intermetallic V2Al (space group I4/mmm, #139) by r²SCAN => net magnetisation 0.00 μB per formula unit
lithium iridium oxide (Li3IrO4) (space group Cmmm, #65) by AM05+SOC (remark: not the ground state) => magnetic moment 0.05 μB/formula unit
Cr7Ga (space group I4/mmm) by r²SCAN (remark: doubtful; another spin order may be lower) => total spin moment 2.99 μB/formula unit
Co2Ti3V(PO4)6 (space group P1) by r2SCAN+U => magnetic moment 3.00 μB/formula unit
nickel gold oxide (NiAuO2) (space group P6_3/mmc, #194) by r²SCAN => net magnetisation 1.0 μB per formula unit
tetragonal CsN3 by r²SCAN => net magnetic moment 0.00 μB per formula unit
V3CAs (space group Pnma, #62) by LDA => magnetic moment per formula unit 0.00 μB
iridium technetium chloride (IrTcCl6) (space group P-31m, #162) by r2SCAN+rVV10 => net magnetic moment 0.00 μB per formula unit
lanthanum cobalt carbide (La3CoC4) (space group C2/m, #12) by r2SCAN+rVV10 => net magnetic moment 0.00 μB per formula unit
cesium lithium niobium fluoride (CsLiNbF6) (space group P312, #149) by r²SCAN => total spin moment 1.00 μB/formula unit
intermetallic Pd7Co (space group Fm-3m, #225) by PBEsol => total spin moment per formula unit 4.66 μB
intermetallic Co6AlGa (space group P4/mmm, #123) by rMS-RPBEl (remark: another spin order may be lower) => total magnetic moment 8.63 μB/formula unit